{"compound": "Hf3Pd2ZnAl3", "space_group": "P-62m", "method": "r²SCAN", "real part of the dielectric function at 633 nm": -3.8, "optical dielectric constant (imaginary part, 633 nm)": 28}
{"compound": "NaNbB4", "space_group": "P6/mmm", "method": "r²SCAN", "real part of the dielectric function at 633 nm": 5.0, "optical dielectric constant (imaginary part, 633 nm)": 15}
{"compound": "SrAlP", "space_group": "Pnma", "method": "r²SCAN", "real part of the dielectric function at 633 nm": 14, "optical dielectric constant (imaginary part, 633 nm)": 8.0}
{"compound": "Ba2Cu3AgSb4", "space_group": "P-4m2", "method": "r2SCAN+rVV10", "real part of the dielectric function at 633 nm": 9.1, "optical dielectric constant (imaginary part, 633 nm)": 7.5}